Calculated properties

Crystal	Space group	Case	Method	Remark	Result	observed
trigonal Ca₂TeAt₂	P3̄m1	-	r²SCAN + SOC	-	valence spin splitting 0.00 meV; valence spin splitting coefficient α 0.00 eV Å; conduction spin splitting 0.00 meV; conduction spin splitting coefficient α 0.00 eV Å	-
fergusonite YNbO₄	C2/c	Y_Nb center	r²SCAN with HSE06 band edges	further charges may be stable	zero phonon line (electron capture at charge -1) 3.80 eV; relaxation energy (electron capture at charge -1) 1.15 eV; mean phonon energy (electron capture at charge -1) 50 meV; lower bound on the Huang Rhys factor (electron capture at charge -1) 23.1; classical barrier to nonradiative capture (electron capture at charge -1) 1.52 eV; emission peak if radiative (electron capture at charge -1) 2.65 eV	-
trigonal Tb₂SiCl₂	P3̄m1	Vac_Si center, in the growth limit that most favours this defect	r²SCAN+rVV10 with HSE06 band edges	further charges may be stable	formation energy with Fermi level in mid gap 0.54 eV	-
monoclinic Y₅Mg	C2/m	-	DFT-r2SCAN	-	resistivity times mean free path along worst axis 38.4 ×10⁻¹⁶ Ω m²	-
orthorhombic Mn₂IrAl	Pmmn	-	DFT-r2SCAN	-	formation energy -0.54 eV per atom	-
tetragonal La₂Rh₅Zn₂Bi	P4/mbm	-	DFT-r2SCAN	-	states at the Fermi level per eV per atom of its element (La 5d) 0.24; states at the Fermi level per eV per atom of its element (La 4f) 0.034; states at the Fermi level per eV per atom of its element (Rh 4d) 0.41; states at the Fermi level per eV per atom of its element (Zn 3d) 0.012; states at the Fermi level per eV per atom of its element (Bi 6s) 0.059; states at the Fermi level per eV per atom of its element (Bi 6p) 0.32	-
tetragonal TaMnPt₂	I4/mmm	-	DFT-r2SCAN	-	log moment slope with log volume 0.97; hydrostatic bulk modulus 225 GPa	-
Tl3BiCl6	P42/m	electrons	r²SCAN + SOC	-	Seebeck coefficient at 300 K (doping 1e+18 per cm³) -464 μV/K; Seebeck coefficient at 300 K (doping 1e+19 per cm³) -275 μV/K; Seebeck coefficient at 300 K (doping 1e+20 per cm³) -132 μV/K; Seebeck coefficient at 300 K (doping 1e+21 per cm³) -19 μV/K	-
orthorhombic Nb₂MoSb	Ama2	-	DFT-r2SCAN	-	states at Fermi level with spin-orbit coupling 0.49 per eV per atom	-
monoclinic PtSeSO₈	Cm	-0.8% (010) biaxial strain	HSE06+BSE	-	energy of the lowest bright exciton 2.856 eV	-
monoclinic LaAgW₂O₈(110) slab	C2/m	O termination above O and LaAgO₂	DFT-r2SCAN	-	computed gap at face 3.06 eV	-
monoclinic YTiSi₂O₇	C2	-	r²SCAN+U and HSE06	-	elastic constant (C46) 24.4 GPa	-
monoclinic Ba₂NiAs₂	C2/m	-	r²SCAN+rVV10	-	formation energy -1.00 eV per atom	-
tetragonal Au₂Ge₂Bi	I4/mmm	-	DFT-r2SCAN	-	wavelength (dip in reflectance) 670 nm; reflectance (dip in reflectance) 71 %	-
trigonal La₃O₃(BO₃)	P3̄	-	DFT-r2SCAN	-	net magnetic moment 0.00 μB per atom	-
SeF	P1	-	r²SCAN+rVV10	-	hole mass (at 5° from the normal to the bc plane) 1.4 m_e; hole mass (at 4° from b) 1.6 m_e; hole mass (normal to the ab plane) 48 m_e	-
orthorhombic PbB₄O₇	Pmn2₁	-	DFT-r2SCAN	signs depend on the cell's orientation	electrons' part of the Pockels coefficient (r13) 0.45 pm/V; electrons' part of the Pockels coefficient (r33) -0.63 pm/V; electrons' part of the Pockels coefficient (r42) 0.45 pm/V; electrons' part of the Pockels coefficient (r23) 0.45 pm/V; electrons' part of the Pockels coefficient (r51) 0.44 pm/V	-
orthorhombic BiInSe₃	Cmc2₁	-	r²SCAN shifted to the HSE06 gap + SOC	-	refractive index at 589 nm (along a) 4.67; refractive index at 589 nm (along b) 4.36; refractive index at 589 nm (along c) 4.12	-
tetragonal TiTaNiSi₅	P4/mmm	-	DFT-PBEsol	-	formation energy -0.25 eV per atom	-
tetragonal Sc₂CoPtC	P4/mmm	-	DFT-r2SCAN	metallic, and in good metals electrons carry most of the heat	bulk over shear modulus 2.00; longitudinal sound speed 5.56 km/s; transverse sound speed 3.05 km/s; mean sound speed 3.40 km/s; Debye temperature 412 K; minimum lattice thermal conductivity 1.1 W/(m K)	-
tetragonal ZrAs₂	P4/nmm	-	DFT-r2SCAN	-	states at the Fermi level 0.34 per eV per atom	-
hexagonal MgO	P6₃mc	-	DFT-r2SCAN	-	computed band gap 4.31 eV	MgO (rock salt, Fm-3m): band gap = 7.7 eV
orthorhombic SrLaCuTe₂S	Cmcm	electron carriers	r²SCAN + SOC	The undoped crystal's own electrons and holes change the coefficient by 10 μV/K or more up to 10¹⁸ per cm³ at 900 K, and the second set's often at heavier doping and lower temperature too. Those values hang on the gap, and on giving electrons and holes the same relaxation time. r2SCAN usually makes a gap too narrow. HSE06 gives these bands a gap of 1.07 eV	highest power factor over relaxation time (300 K) 3.5 ×10¹⁰ W/(m K² s); highest power factor over relaxation time (600 K) 9.5 ×10¹⁰ W/(m K² s); highest power factor over relaxation time (900 K) 17 ×10¹⁰ W/(m K² s)	-
monoclinic La₃Pt₂Sn₄	C2/m	-	DFT-r2SCAN	-	electrons per atom (filled shells, La 5d) 2.1; band centre from the Fermi level (filled shells, La 5d) -2.33 eV; electrons per atom (filled shells, La 4f) 0.2; band centre from the Fermi level (filled shells, La 4f) -1.75 eV; electrons per atom (filled shells, Pt 5d) 9.0; band centre from the Fermi level (filled shells, Pt 5d) -3.33 eV	-
ternary skutterudite Rh2Ge3S3	R-3	-	DFT-r2SCAN	-	gap slope with pressure -3.3 meV/GPa; computed gap slope with log volume 0.40 eV; hydrostatic bulk modulus 122 GPa	-
tetragonal ScMg₂Zn₃	P4/mmm	-	DFT-r2SCAN	-	field gradient Vzz (Sc) 0.49 ×10²¹ V/m²; field gradient's asymmetry (Sc) 0.00; quadrupole coupling size (Sc) 2.61 MHz; highest NQR line (Sc) 0.559 MHz; field gradient Vzz (Mg) -0.11 ×10²¹ V/m²; field gradient's asymmetry (Mg) 0.00	-
monoclinic Ni₄Cu₂Zn₃	C2/m	-	DFT-r2SCAN	-	field gradient Vzz (Cu) -2.37 ×10²¹ V/m²; field gradient's asymmetry (Cu) 0.71; quadrupole coupling size (Cu) 12.6 MHz; highest NQR line (Cu) 6.80 MHz	-
Sr5Ti5O13	P4/m	double counting: following, bands: r2scan, kelvin: 600	r²SCAN+DMFT at 600 K	-	magnetic ions' share of the states at the poorer edge of the gap by DMFT, taken as 0 if there is no gap or a wide band sets it 0.00 %	-
orthorhombic SrAg₂SnS₄	I222	-	DFT-r2SCAN	-	electron density of states mass 0.32 m_e; effective density of conduction states at 300 K 4.6e+18 per cm³; distance to the next conduction band 1.45 eV; hole mass 0.46 m_e; hole density of states mass 0.50 m_e; effective density of valence states at 300 K 8.7e+18 per cm³	-
tetragonal YCo₂B₂	I4/mmm	-	DFT-r2SCAN	-	plasma energy (a) 3.9 eV; plasma energy (c) 5.1 eV	-
cubic CoCu₇	Fm3̄m	-	DFT-r2SCAN	-	unscreened plasma energy of free electrons 5.21 eV; least unscreened plasma energy over polarisations 4.89 eV; lowest plasmon 10.64 eV; plasmonic quality −ε1/ε2 at 633 nm 1.2; sunlight absorbed by an opaque piece 24 %; daylight through a 10 nm film 33 %	-
tetragonal Y₅Ir₄In	P4/mmm	-	DFT-r2SCAN	-	interband ε2 (0.5 eV) 90; interband ε2 (0.75 eV) 73; interband ε2 (1 eV) 37; interband ε2 (1.25 eV) 28; interband ε2 (1.5 eV) 19; interband ε2 (2 eV) 11	-